Simulation summary

Formula & Space group & Method & Result \\
\hline
BaInSb & I41md & DFT-PBEsol & unit cell volume 419.0 Å³; number of atoms in the cell 12 \\
Sc3Co2Pd & P4/mmm & DFT-PBEsol & unit cell volume (Z = 1) 92.90 Å³ \\
CuS6TaW2 & P6_3/mcm & DFT-PBE & unit cell volume (20 atoms) 348.4 Å³ \\
MgCd2Te3 & P3m1 & LAK & unit cell volume 219.3 Å³; number of formula units Z 1 \\